First-principles data

Ge2Si [P-62m] was studied in PBEsol, where its unit-cell volume equals 157.7 Å³, its number of atoms in the cell equals 9 and its volume per atom equals 17.52 Å³.

ε-tantalum nitride [#189] was studied in MACE-MPA-0 (machine-learned potential), where its unit-cell volume (Z = 3) equals 66.97 Å³.

Within r²SCAN+rVV10, K5As2O4(N3)3 [#1] is found to have a unit-cell volume (20 atoms) of 345.4 Å³.

Within r2SCAN, SrRuGa [#129] is found to have a unit-cell volume of 142.6 Å³ and a number of atoms in the cell of 6.

Within r2SCAN, marcasite-type ruthenium diantimonide is found to have a unit-cell volume of 128.9 Å³ and a number of atoms in the cell of 6.

Within PBE, Nb3TiO8 [#65] is found to have a unit-cell volume of 280.1 Å³ and a number of atoms in the cell of 24.

Within r²SCAN+D3(BJ), BeIBr [Ima2] is found to have a unit-cell volume of 372.5 Å³ and a number of atoms in the cell of 12.

Within r2SCAN, NaLi3BaB6O12 [#148] is found to have a unit-cell volume (hexagonal axes, Z = 6) of 1438 Å³.